First-principles data

HSE06 with spin–orbit coupling gives electron transport in monoclinic CuTe<sub>2</sub>Br (No. 14) a Seebeck coefficient at 600 K (doping 1e+18 per cm³) of -626 μV/K, a Seebeck coefficient at 600 K (doping 1e+19 per cm³) of -430 μV/K, a Seebeck coefficient at 600 K (doping 1e+20 per cm³) of -246 μV/K and a Seebeck coefficient at 600 K (doping 1e+21 per cm³) of -87 μV/K.